Simulation summary

1. Rb3AgNp2S6 in C2/m: r2SCAN+rVV10 volume per atom 27.0 A^3/atom
2. Zn9Cu3Sc in C2/m: r²SCAN volume per atom 14.0 A^3/atom
3. IrCo2Sc4 in R-3m: r²SCAN volume per atom 17.7 A^3/atom
4. AlFeReCr in Pmmm: HSE volume per atom 12.4 A^3/atom